Calculated properties

According to r²SCAN+rVV10, α-BeCl2 in Ibam (at 300 K) has a phonon frequency below which 50% of the heat is carried for a grain size of 100 nm of 126 1/cm and a phonon frequency below which 90% of the heat is carried for a grain size of 100 nm of 260 1/cm. At the r2SCAN level, tetragonal Na6CeO5 in I4mm, #107 (at 300 K) shows a phonon frequency below which 50% of the heat is carried for a grain size of 100 nm of 70 1/cm and a phonon frequency below which 90% of the heat is carried for a grain size of 100 nm of 284 1/cm. At the r2SCAN level, rhombohedral Sc2Zr5O13 in R3, #146 (at 300 K) shows a phonon frequency below which 50% of the heat is carried for a grain size of 100 nm of 55 1/cm and a phonon frequency below which 90% of the heat is carried for a grain size of 100 nm of 324 1/cm. At the r2SCAN level, tetragonal Ca2GeB2O7 in P-42_1m, #113 (at 300 K) shows a phonon frequency below which 50% of the heat is carried for a grain size of 100 nm of 95 1/cm and a phonon frequency below which 90% of the heat is carried for a grain size of 100 nm of 237 1/cm.